Computed values

Calculations on In2GaI3 (Immm) with r2SCAN+rVV10 yield an electron effective mass of 0.29 m_0.
Calculations on InBi5 (Cmmm, #65) with r2SCAN+rVV10 yield an average Bader volume of In of 27.9 Å3 and an average Bader volume of Bi of 31.4 Å3.